Simulation summary

According to r2SCAN+rVV10, In$_{2}$GeTe$_{4}$ [I$\bar{4}$] has a magnetic moment of 0.00 μB per formula unit.
According to DFT-r2SCAN, RuTi$_{4}$Ge [C2/m] (remark: the magnetic order is undecided) has a magnetic moment of 0.51 μB per formula unit.
At the DFT-r2SCAN level, Ru$_{6}$ZrYB$_{4}$ [Pmmm] shows a magnetic moment of 0.13 μB per formula unit.
At the r2SCAN+rVV10 level, C49 ZrSi$_{2}$ shows a magnetic moment of 0.00 μB per formula unit.
According to DFT-r2SCAN, Be4SiN4 [Pmma] has a magnetic moment of 0.00 μB per formula unit.
At the DFT-r2SCAN level, PaLiO$_{3}$ [Cmcm] shows a magnetic moment of 0.00 μB per formula unit.
At the DFT-r2SCAN level, Ni$_{2}$CoCa$_{2}$As$_{3}$ [Immm] shows a magnetic moment of 0.69 μB per formula unit.
At the DFT-HSE06 level, BaCa$_{2}$As$_{2}$O$_{8}$ [R$\bar{3}$] shows a magnetic moment of 0.00 μB per formula unit.
At the r2SCAN+rVV10 level, alpha-MgCl$_{2}$ [R$\bar{3}$m] shows a magnetic moment of 0.00 μB per formula unit.
According to DFT-r2SCAN, Co$_{3}$La [R$\bar{3}$m] has a magnetic moment of 0.00 μB per formula unit.
At the DFT-r2SCAN level, Ir$_{24}$CoMn$_{3}$ [R$\bar{3}$m] (remark: the magnetic order is undecided) shows a magnetic moment of 0.00 μB per formula unit.
At the DFT-HSE06 level, Al$_{2}$Te$_{3}$ [P3$_{1}$] shows a magnetic moment of 0.00 μB per formula unit.
According to DFT-r2SCAN, Li$_{3}$SbO$_{4}$ [P2/c] has a magnetic moment of 0.00 μB per formula unit.
According to r2SCAN+U, CuCoB2O5 [P21/c] has a magnetic moment of 2.00 μB per formula unit.
At the r2SCAN+rVV10 level, B1 BaS shows a magnetic moment of 0.00 μB per formula unit.
At the DFT-r2SCAN level, Fe$_{6}$MgGe$_{6}$ [P6/mmm] (remark: other calculations of this phase find no net moment) shows a magnetic moment of 13.52 μB per formula unit.